Simulation summary

Crystal, Space group, Case, Functional, Remark, Result
c-elemental silicon, -, gallium on a lattice site adjacent to an interstitial manganese atom, HSE, -, total magnetic moment in charge state +1 5 Bohr magnetons; total magnetic moment in charge state 0 4 Bohr magnetons
germanium-I, -, boron on a lattice site adjacent to bismuth on a lattice site, HSE, -, total magnetic moment in charge state 0 0 Bohr magnetons
bixbyite indium sesquioxide, "Ia-3, no. 206", substitutional carbon on the oxygen site adjacent to an interstitial fluorine atom, HSE, C_O–F_i(+3) can rearrange into a lower defect; C_O–F_i(+3) may not be converged, total magnetic moment in charge state +3 0 Bohr magnetons
zinc-blende ZnS, -, substitutional chlorine on the sulfur site, HSE, -, total magnetic moment in charge state +1 0 Bohr magnetons
MgO, Fm-3m, N on O's site next to Na on Mg's site, HSE, -, total magnetic moment in charge state +3 1 Bohr magnetons; total magnetic moment in charge state 0 2 Bohr magnetons; total magnetic moment in charge state -1 1 Bohr magnetons; total magnetic moment in charge state -2 0 Bohr magnetons
wurtzite beryllium monoxide, "P63mc, no. 186", substitutional boron on the beryllium site adjacent to substitutional lithium on the beryllium site, HSE, some electrons of B_Be–Li_Be(-4) may be the host's own; B_Be–Li_Be(-4) may not be converged, total magnetic moment in charge state -4 0 Bohr magnetons